At the r2SCAN + spin-orbit coupling level, holes in In2S3 in I41md shows a Seebeck coefficient at room temperature and a carrier concentration of 1e+18 cm⁻³ of 625 μV/K, a Seebeck coefficient at room temperature and a carrier concentration of 1e+19 cm⁻³ of 428 μV/K, a Seebeck coefficient at room temperature and a carrier concentration of 1e+20 cm⁻³ of 241 μV/K and a Seebeck coefficient at room temperature and a carrier concentration of 1e+21 cm⁻³ of 87 μV/K.
According to HSE06 + spin-orbit coupling, holes in LiSr3SbO6 in R-3c has a Seebeck coefficient at room temperature and a carrier concentration of 1e+18 cm⁻³ of 692 μV/K, a Seebeck coefficient at room temperature and a carrier concentration of 1e+19 cm⁻³ of 494 μV/K, a Seebeck coefficient at room temperature and a carrier concentration of 1e+20 cm⁻³ of 298 μV/K and a Seebeck coefficient at room temperature and a carrier concentration of 1e+21 cm⁻³ of 120 μV/K.